Within r²SCAN+D3(BJ), α-Bi2SeO5 (Aem2) (+1.6% uniaxial strain along [001], other dimensions held) is found to have a mean nearest-neighbor separation of 1.929 Å, a d_min(Bi–first shell) of 2.062 Å and a maximum distance from Bi to its first-shell neighbors of 2.258 Å.
Within GGA-PBEsol, Ca2Fe2Sn2C (C2/m) (on the lattice of Ca2Fe2Ge2C) is found to have a mean nearest-neighbor separation of 2.155 Å and a ⟨d⟩ from the Sn site to its 3 NNs of 2.414 Å.
the La2Ni2AsP(11-20) surface (P-6m2) (4.1 Å film) was studied in r²SCAN, where its mean nearest-neighbor separation equals 2.426 Å, its film thickness measured between the outermost atomic centers equals 2.509 Å and its separation of the closest pair of atoms equals 2.193 Å.
SmAgPb (P63mc) (+0.75% shear strain between [1-100] and [0001]) was studied in GGA-PBEsol, where its mean nearest-neighbor separation equals 2.978 Å, its d_min(Pb–first shell) equals 2.856 Å and its maximum distance from Pb to its first-shell neighbors equals 3.486 Å.
Within r²SCAN, Ge3Si (Pmma) (+3% biaxial strain in the (010) plane, other dimensions held) is found to have a mean nearest-neighbor separation of 2.460 Å, a d_min(Si–first shell) of 2.442 Å and a maximum distance from Si to its first-shell neighbors of 2.473 Å.
Ba6Sr2MgCa3 (Imm2) (+1.5% uniaxial strain along [100], other dimensions held) was studied in r²SCAN, where its mean nearest-neighbor separation equals 3.964 Å, its d_min(Mg–first shell) equals 3.796 Å and its maximum distance from Mg to its first-shell neighbors equals 4.093 Å.
K2NiF4-type Ba2SnO4 (+3% shear strain between [110] and [001]) was studied in HSE, where its mean nearest-neighbor separation equals 2.230 Å, its d_min(Sn–first shell) equals 2.060 Å and its maximum distance from Sn to its first-shell neighbors equals 2.078 Å.
BaVI4 (P2/m) (spins up-up-down) was studied in rev-vdW-DF2, where its mean nearest-neighbor separation equals 2.975 Å.
Zr3Pd2PtIn3 (P-62m) (on the lattice of Ti3Pd2PtIn3) was studied in r²SCAN, where its mean nearest-neighbor separation equals 2.759 Å and its ⟨d⟩ from the Zr site to its 13 NNs equals 2.983 Å.
CuCN2 (R-3m) (-4.5% uniaxial strain along [0001], other dimensions held) was studied in r²SCAN, where its mean nearest-neighbor separation equals 1.439 Å, its d_min(N–first shell) equals 1.225 Å and its maximum distance from N to its first-shell neighbors equals 1.225 Å.
C6H6N2O4S (Cc) (+1.5% shear strain between [001] and [010]) was studied in HSE06+D3, where its mean nearest-neighbor separation equals 1.179 Å, its d_min(O–first shell) equals 1.222 Å and its maximum distance from O to its first-shell neighbors equals 1.424 Å.
α-N (Pa-3) (at 1 GPa) was studied in HSE06+D3, where its mean nearest-neighbor separation equals 1.101 Å, its d_min(N–first shell) equals 1.101 Å and its maximum distance from N to its first-shell neighbors equals 1.101 Å.
Rh4AuCd3 (P4/mmm) (on the lattice of Rh4AuIn3) was studied in r²SCAN, where its mean nearest-neighbor separation equals 2.761 Å and its ⟨d⟩ from the Cd site to its 8 NNs equals 2.771 Å.
Within r²SCAN, the ZrInSn(001) surface (Cmcm) (10.4 Å film) is found to have a mean nearest-neighbor separation of 2.965 Å, a film thickness measured between the outermost atomic centers of 8.683 Å and a separation of the closest pair of atoms of 2.913 Å.
Sn5S2Te3 (C2/m) (on the lattice of Ge5S2Te3) was studied in r²SCAN, where its mean nearest-neighbor separation equals 2.902 Å and its average distance from the Sn site to the atoms in its nearest-neighbour shell equals 2.959 Å.
Within r²SCAN, the Ga2Al3(10-11) surface (R-3m) (10.0 Å film) is found to have a mean nearest-neighbor separation of 2.670 Å, a film thickness measured between the outermost atomic centers of 9.428 Å and a separation of the closest pair of atoms of 2.639 Å.